DFT results

Bi<sub>2</sub>Ge<sub>3</sub>Te<sub>6</sub> [R-3m], compare: mixture by LDA against the same mixture => LDA energy relative to the mixture of competing phases -27 meV/atom
CaFeNO [C2] by DFT-r2SCAN => total magnetic moment per atom 0.00 μB/atom